DFT results

With r²SCAN+rVV10, we obtain for anti-Ruddlesden–Popper Ba4As2O [I4/mmm] a V_zz(As) of -6.35 ×10²¹ V/m², a (V_xx − V_yy)/V_zz at the As site of 0.00, a magnitude of C_Q(As) of 47.7 MHz, a highest zero-field quadrupole resonance frequency of the As nuclei of 23.9 MHz, a V_zz(O) of 5.29 ×10²¹ V/m² and a (V_xx − V_yy)/V_zz at the O site of 0.00.
Calculations on Ag5Au6Bi [Immm] with DFT-r2SCAN yield a PDOS(E_F) of silver 4d orbitals per eV per atom of Ag of 0.047, a PDOS(E_F) of gold 5d orbitals per eV per atom of Au of 0.078, a PDOS(E_F) of bismuth 6s orbitals per eV per atom of Bi of 0.026 and a PDOS(E_F) of bismuth 6p orbitals per eV per atom of Bi of 0.67.
With DFT-r2SCAN, we obtain for Pd5Sb2 [P63cm] a mean Bader effective charge Q_B of Pd of -0.23 e and a mean Bader effective charge Q_B of Sb of 0.58 e.
Calculations on SrSiS3 [Pm-3m] with DFT-r2SCAN yield an average volume per atom of 20.2 Å3/atom.
With r²SCAN+rVV10, we obtain for SrAg2GeSe4 [I222] a computed bandgap energy of 0.24 eV.
With r²SCAN+rVV10 with HSE06 band edges, we obtain for a NdMg2(100)/Sr3Ti2O7(001) Schottky contact (remark: this method failed a lab check: a barrier's change between two metals on one substrate; 4f levels left out) an electron barrier height of 0.06 eV and a hole barrier height of 3.39 eV.
With PET-OMat-S (machine-learned potential), we obtain for LaGaAsBi [C2221] (under an applied pressure of 1 GPa) an average volume per atom of 26.6 Å3/atom.
Calculations on Nb10Ge7 [P-31m] with DFT-r2SCAN yield a free-carrier plasma frequency of 2.7 eV, an rms Fermi velocity of 0.30 ×10⁶ m/s, an electron–phonon coupling-weighted log-average phonon energy ħω_log of 17 meV, a coupling-weighted RMS phonon energy of 20 meV, a product λ⟨ω²⟩ of electron-phonon coupling strength and mean-square phonon energy of 210 meV² and an energy below which phonons contribute 50% of the EPC constant λ of 17 meV.
With DFT-r2SCAN, we obtain for ScNb5Mo6 [Immm] a DOS at E_F of 0.88 per eV per atom.
Calculations on Pb3SnSe2Te2 [P4mm] with r²SCAN+rVV10 yield a unit-cell edge length a of 4.439 angstrom and a lattice constant c of 12.80 angstrom.
Calculations on Ti5Ge3 [P63/mcm] with DFT-r2SCAN yield a largest phonon frequency in the Brillouin zone of 378 cm-1, a centroid of the phonon DOS of 217 cm-1, a θ_D (from mean phonon frequency) of 416 K, a largest gap in the phonon spectrum of 0 cm-1, a zero-point energy of 40.3 meV per atom and a c_V(298 K) of 0.396 J/(g K).
Calculations on AgMnTe3 [R-3] with r²SCAN+rVV10 yield an unsigned on-site spin magnetic moment (Mn, w/ SOC) of 3.53 Bohr magnetons, an unsigned on-site spin magnetic moment (Te, w/ SOC) of 0.17 Bohr magnetons and a net spin magnetisation including spin-orbit coupling of 2.76 μB per formula unit.
Calculations on NBrCl [P-1] with r²SCAN+D3(BJ) yield a unit-cell edge length a of 3.956 angstrom, a b lattice parameter of 6.522 angstrom, a lattice constant c of 6.890 angstrom, a D_calc of 2.635 g/cc, an average nearest-neighbor distance of 1.961 angstrom and a mean interatomic distance between bromine and its 2 nearest neighbouring atoms of 2.395 angstrom.
With DFT-r2SCAN, we obtain for Mg2CuZn3 [P63/mmc] a CIE 1976 lightness of 89, an a* coordinate in CIELAB color space of 0.00, a b* (CIELAB color) of 0.00 and a chroma (C*_ab) of 0.00.
With r²SCAN+U, we obtain for BaIn2CrF8 [P-1] a magnetisation μ_0M of 0.24 T.
With DFT-r2SCAN, we obtain for BaSr4Au2O8 [I4/mmm] (for T = 300 K) a cubic anharmonicity of the forces at classical thermal amplitudes as a percentage of the harmonic term of 17, a four-phonon share of heat-carrying phonon scattering in per cent of 12 and a percentage of lattice thermal conductivity from wave-like tunnelling of 9.